PdAl (P213) by PET-OMAD-S (machine-learned potential) => atomic volume 14 Å^3/atom
RaLi₂GeSe₄ (I4̄2m), ε_biax = +0.8% in the (001) plane by PBEsol => atomic volume 26 Å^3/atom
ZnMg₄Se₂Te₃ (Cm) by PET-MAD-S 1.6 (machine-learned potential) => atomic volume 30 Å^3/atom
ThCr2Si2-type Ni₂LaAs₂, ε_biax = -1.5% in the (001) plane by r2SCAN-L => atomic volume 17 Å^3/atom
NbAl (Cmmm) by LDA => atomic volume 16 Å^3/atom
Rb₂TeSe₄ (C2/m) by r2SCAN+rVV10 => atomic volume 32 Å^3/atom
Ba₂Al₂O₇ (C2), nonmagnetic calculation by r2SCAN => atomic volume 16 Å^3/atom
La2IrPd3In2 (P3m1) by r2SCAN => atomic volume 22 Å^3/atom
Al₉Co₂ (P2₁/c) by r2SCAN => atomic volume 15 Å^3/atom
Fe4CoCu3B4 (Amm2) by r2SCAN => atomic volume 9 Å^3/atom
UNp5S6 (C2/m) by r2SCAN => atomic volume 22 Å^3/atom
Ta2MnRu5B2 (P4/mbm) by r2SCAN => atomic volume 13 Å^3/atom
TiNb14Cr (Cmmm) by r2SCAN => atomic volume 18 Å^3/atom
MoWMg₂N₄ (P6̄m2) by r2SCAN => atomic volume 10 Å^3/atom
Al₃PAsSb (Cm) by LDA => atomic volume 23 Å^3/atom
Al₅Mg (P1) by MS-B86bl => atomic volume 18 Å^3/atom